Calculated properties

With DFT (r2SCAN), we obtain for Al1 Mg2 Zn1 (space group Pmmm) a Fermi-level density of states of 0.33 per eV per atom.
Calculations on ErCrO4 (space group I4122) with r2SCAN+U and HSE06 yield a highest polar LO phonon frequency of 951 cm-1.
With DFT (r2SCAN), we obtain for Ir5 Ta1 Ti6 (space group Immm) a Fermi-level density of states of 0.45 per eV per atom.
Calculations on amorphous Ge32Te50Se13S5 with r2SCAN+rVV10 (remark: a learned potential made the glass; its conductivities tend to be high) yield a 300 K min. thermal conductivity (Cahill-Pohl) of 0.26 W/(m·K), a Cahill-Pohl minimum thermal conductivity at high temperature of 0.26 W/(m·K), a longitudinal speed of sound of 2.30 km s⁻¹ and a transverse speed of sound of 1.24 km s⁻¹.
Calculations on the random-alloy phase of NiₓCo₁₋ₓTa₂O₆ (x = 0.5) (space group P4₂/mnm) with hybrid DFT (HSE06) yield a calculated energy gap of 3.95 eV.
Calculations on Sn2TeI2 (space group R-3m) with hybrid DFT (HSE06) yield a calculated energy gap of 1.27 eV.
With DFT (r2SCAN), we obtain for Co1 Fe1 Ga1 Ir1 (space group F-43m) a V/N of 12.8 Å^3/atom.
Calculations on C15 TaV₂ (space group Fd-3m) with DFT (r2SCAN) yield a dNN(V–V) of 2.51 Å and a NN Ta–V separation of 2.94 Å.
Calculations on Ba2MgAl2Sb4 (space group C2/m) with r2SCAN+rVV10 yield a V/N of 30.7 Å^3/atom.
With WC, we obtain for Ba1 Li1 Sb1 (space group P-6m2) a calculated Eg (direct) of 0.587 eV.
With DFT-PBEsol, we obtain for Al1 Cu1 Mg2 Se4 (space group I-42m) a calculated largest energy gap near the Fermi level of 1.377 eV and a calculated HOMO-LUMO energy gap ΔEHL of 1.377 eV.
Calculations on Bi4 In3 Mg2 (space group C2/m) with r2SCAN+rVV10 yield a lightness (L*) of 88, an a* of 0.00, a b* of 0.00 and a colour coordinate C* (CIELAB) of 0.00.
With r2SCAN+rVV10 with HSE06 band edges, we obtain for a native Se interstitial (Seᵢ) in α-SnSe (remark: further charges may be stable) a (-2/0) CTL above the VBM of 0.84 eV and a (-2/0) CTL below the CBM of 0.21 eV.
With r2SCAN+rVV10 with HSE06 band edges, we obtain for a native Sb interstitial (Sbᵢ) in chalcopyrite-ordered Ga₂SbAs (at the defect's most favorable μ limit) a defect formation energy of the 0 charge state for EF at the valence band edge of 3.80 eV and a defect formation energy of the -3 charge state for EF at the valence band edge of 7.58 eV.
With HSE06 + spin-orbit coupling, we obtain for In0.75Ga0.25As0.25P0.75/Al0.625Ga0.375As0.625P0.375 on GaAs0.75Sb0.25(110) a CBM of Al₀.₆₂₅Ga₀.₃₇₅As₀.₆₂₅P₀.₃₇₅ relative to In₀.₇₅Ga₀.₂₅As₀.₂₅P₀.₇₅ of 0.415 eV, a VBM of In₀.₇₅Ga₀.₂₅As₀.₂₅P₀.₇₅ relative to Al₀.₆₂₅Ga₀.₃₇₅As₀.₆₂₅P₀.₃₇₅ of 0.116 eV, a calculated Eg(In₀.₇₅Ga₀.₂₅As₀.₂₅P₀.₇₅) of 1.300 eV and a calculated Eg(Al₀.₆₂₅Ga₀.₃₇₅As₀.₆₂₅P₀.₃₇₅) of 1.831 eV.
Calculations on the (010) face of Al3 As1 In1 Sb3 (space group Cm) (8.7 Å thick film) with hybrid DFT (HSE06) yield a VBM depth below vacuum of 5.33 eV.
Calculations on C₆H₁₀MnN₈O (space group P-1) with r2SCAN+rVV10 yield a m*e (∥ layers) of 4.6 m0, an electron effective mass for density of states calculations of 3.7 m0, an effective density of states for electrons at T = 300 K of 1.8e+20 cm⁻³, an energy difference from the first conduction band to the next with the same spin of 0.25 eV, a ΔE from CBM to opposite-spin CBM of 0.08 eV and a hole eff. mass of 3.2 m0.
Calculations on Au3 Fr1 S2 (space group P-3m1) with r2SCAN+rVV10 yield an ab-plane effective electron mass of 0.33 m0 and an electron m* (∥ c) of 0.39 m0.
With DFT (r2SCAN), we obtain for Nb1 O6 Sr2 Y1 (space group P2₁/c) an energy offset between the first and second valence bands of 0.00 eV.
Calculations on HfTiAs (space group Cmm2) (2 + 2 superlattice) with PET-OMAD-S (machine-learned potential) yield a modulus of rigidity (Hill average) of 52.77 GPa, a modulus of elasticity (Hill average) of 139.7 GPa, a Hill-averaged Poisson ratio of 0.324, a polycrystalline longitudinal sound velocity of 4.572 km s⁻¹, a transverse elastic wave velocity in the polycrystal of 2.335 km s⁻¹ and a Debye temperature from elastic wave velocities of 301.6 K.
With DFT (r2SCAN), we obtain for LiGe2N3 (space group Cmc21) a 4s orbital population per Ge atom (occupied states) of 0.9, an occupied Ge 4s band center relative to the valence band maximum of -9.86 eV, a 4p orbital population per Ge atom (occupied states) of 1.2, an occupied Ge 4p band center relative to the valence band maximum of -4.11 eV, a 2p orbital population per N atom (occupied states) of 4.4 and an occupied N 2p band center relative to the valence band maximum of -2.62 eV.
Calculations on C2 K2 Mg1 O6 (space group R-3m) with DFT (r2SCAN) yield an electron effective mass for density of states calculations of 1.1 m0, an effective density of states for electrons at T = 300 K of 3.1e+19 cm⁻³, an E_CB2 − E_CB1 of 0.58 eV, a hole eff. mass of 2.0 m0, a mdh* of 3.0 m0 and an effective density of states at the valence band edge at 300 K of 1.3e+20 cm⁻³.
Calculations on In2 Te3 (space group Cc) with HSE06 + spin-orbit coupling yield an electrical conductivity per relaxation time σ/τ of the undoped material at 600 K of 0.00012 ×10¹⁸ per Ω m s and an electrical conductivity per relaxation time σ/τ of the undoped material at 900 K of 0.0060 ×10¹⁸ per Ω m s.
Calculations on Os2 Pu1 (space group Fd-3m) with DFT (r2SCAN) yield a 6d orbital population per Pu atom (occupied states) of 2.6, a barycentre of the filled part of the Pu 6d band referenced to the Fermi energy of -3.21 eV, a 5f orbital population per Pu atom (occupied states) of 5.3, a barycentre of the filled part of the Pu 5f band referenced to the Fermi energy of -1.27 eV, a 5d orbital population per Os atom (occupied states) of 6.8 and a barycentre of the filled part of the Os 5d band referenced to the Fermi energy of -3.08 eV.